DFT results

r²SCAN predicts that Ni₁₃In₉ with gold occupying 4 out of 13 nickel sites and antimony occupying 3 out of 9 indium sites has a volumetric change from elements to compound of -13.90 %, a heat of formation (ΔH_form) of -0.1136 eV/atom and an energy relative to competing phases of 0.0887 eV/atom.
r²SCAN gives stoichiometric PtSn₂ a volumetric change from elements to compound of -3.36 %, a heat of formation (ΔH_form) of -151.2 kJ/mol, an energy relative to competing phases of -6.9 kJ/mol, a Young's modulus E of 82.4 GPa, a B of 106 GPa and a polycrystalline shear modulus of 30 GPa.
r²SCAN predicts that NiIn with Cu on 6 of 12 Ni sites and Zn on 5 of 12 In sites (remark: it fails the test of stability) has a volumetric change from elements to compound of 0.221 %, a heat of formation (ΔH_form) of -0.110 eV/atom and an energy relative to competing phases of 0.059 eV/atom.
r²SCAN predicts that PdSn₄ with 1 of 4 Pd atoms replaced by Ni has a volumetric change from elements to compound of -4.17 %, a heat of formation (ΔH_form) of -0.212 eV/atom and an energy relative to competing phases of 0.0054 eV/atom.
r²SCAN predicts that stoichiometric Au₃In has a volumetric change from elements to compound of -6.77 %, a heat of formation (ΔH_form) of -54.32 kJ/mol and an energy relative to competing phases of 0.60 kJ/mol.
r²SCAN gives stoichiometric NiIn a volumetric change from elements to compound of -7.49 %, a heat of formation (ΔH_form) of -42.92 kJ/mol, an energy relative to competing phases of -7.08 kJ/mol, a Young's modulus E of 150.500 GPa, a B of 117.4 GPa and a polycrystalline shear modulus of 58.5 GPa.
r²SCAN predicts that PdAl with 1 of 12 Pd atoms replaced by Co has a volumetric change from elements to compound of -6.55 %, a heat of formation (ΔH_form) of -0.874 eV/atom and an energy relative to competing phases of 0.027 eV/atom.
r²SCAN gives Au₂Al with 3 of 8 Al atoms replaced by In a volumetric change from elements to compound of -4.21 %, a heat of formation (ΔH_form) of -0.240 eV/atom and an energy relative to competing phases of 0.030 eV/atom.
r²SCAN gives Cu10Sb3 with Pb on 1 of 6 Sb sites a volumetric change from elements to compound of -10.7 %, a heat of formation (ΔH_form) of 0.1022 eV/atom and an energy relative to competing phases of 0.103 eV/atom.
r²SCAN predicts that stoichiometric PdGa has a volumetric change from elements to compound of -13.5 %, a heat of formation (ΔH_form) of -128.0 kJ/mol, an energy relative to competing phases of -20 kJ/mol, a Young's modulus E of 152 GPa, a B of 148 GPa and a polycrystalline shear modulus of 57 GPa.
r²SCAN gives Ni₃In₇ with 1 of 6 Ni atoms replaced by Zn a volumetric change from elements to compound of -8.56 %, a heat of formation (ΔH_form) of -0.1442 eV/atom and an energy relative to competing phases of 0.0122 eV/atom.
r²SCAN gives stoichiometric Ni₂Zn₁₁ a volumetric change from elements to compound of -4.71 %, a heat of formation (ΔH_form) of -209 kJ/mol and an energy relative to competing phases of -112 kJ/mol.
r²SCAN gives stoichiometric Cu₂Sb a volumetric change from elements to compound of -11.1 %, a heat of formation (ΔH_form) of 8.58 kJ/mol, an energy relative to competing phases of 8.7 kJ/mol, a Young's modulus E of 108 GPa, a B of 102 GPa and a polycrystalline shear modulus of 41 GPa.
r²SCAN gives AuSn₂ with zinc occupying 3 out of 8 gold sites and aluminum occupying 6 out of 16 tin sites (remark: it fails the test of stability) a volumetric change from elements to compound of 3.78 %, a heat of formation (ΔH_form) of -0.0704 eV/atom and an energy relative to competing phases of 0.17 eV/atom.
r²SCAN gives Au₄Al with iron occupying 1 out of 16 gold sites and tin occupying 1 out of 4 aluminum sites a volumetric change from elements to compound of -1.52 %, a heat of formation (ΔH_form) of -0.127 eV/atom and an energy relative to competing phases of 0.051 eV/atom.
r²SCAN predicts that Ni₂In with copper occupying 5 out of 16 nickel sites and lead occupying 2 out of 8 indium sites (remark: it fails the test of stability) has a volumetric change from elements to compound of -13.8 %, a heat of formation (ΔH_form) of 0.0265 eV/atom and an energy relative to competing phases of 0.13 eV/atom.
r²SCAN gives Ag₉In₄ with 14 of 36 Ag atoms replaced by Cu a volumetric change from elements to compound of -7.43 %, a heat of formation (ΔH_form) of -0.0251 eV/atom and an energy relative to competing phases of 0.024 eV/atom.
r²SCAN predicts that stoichiometric Fe₄Al₁₃ has a volumetric change from elements to compound of -6.60 %, a heat of formation (ΔH_form) of -313 kJ/mol, an energy relative to competing phases of -99 kJ/mol, a Young's modulus E of 211 GPa, a B of 136 GPa and a polycrystalline shear modulus of 85 GPa.
r²SCAN predicts that stoichiometric Pd₇Ga₃ has a volumetric change from elements to compound of -9.57 %, a heat of formation (ΔH_form) of -579.5 kJ/mol, an energy relative to competing phases of 1.4 kJ/mol, a Young's modulus E of 147.700 GPa, a B of 166.5 GPa and a polycrystalline shear modulus of 54.6 GPa.
r²SCAN gives Ag3Sn with Zn on 7 of 18 Ag sites (remark: it fails the test of stability) a volumetric change from elements to compound of -0.952 %, a heat of formation (ΔH_form) of 0.0537 eV/atom and an energy relative to competing phases of 0.076 eV/atom.
r²SCAN predicts that CuBi with zinc occupying 6 out of 12 copper sites and aluminum occupying 6 out of 12 bismuth sites (remark: it fails the test of stability) has a volumetric change from elements to compound of 6.20 %, a heat of formation (ΔH_form) of 0.0153 eV/atom and an energy relative to competing phases of 0.13 eV/atom.
r²SCAN predicts that AuZn with palladium occupying 4 out of 10 gold sites and bismuth occupying 5 out of 10 zinc sites (remark: it fails the test of stability) has a volumetric change from elements to compound of -5.65 %, a heat of formation (ΔH_form) of -0.191 eV/atom and an energy relative to competing phases of 0.081 eV/atom.
r²SCAN predicts that Au₃In₂ with 1 of 12 Au atoms replaced by Ni has a volumetric change from elements to compound of -0.152 %, a heat of formation (ΔH_form) of -0.207 eV/atom and an energy relative to competing phases of 0.0053 eV/atom.
r²SCAN gives Au₃Zn with 5 of 24 Au atoms replaced by Ag a volumetric change from elements to compound of -0.904 %, a heat of formation (ΔH_form) of -0.148 eV/atom and an energy relative to competing phases of -0.0103 eV/atom.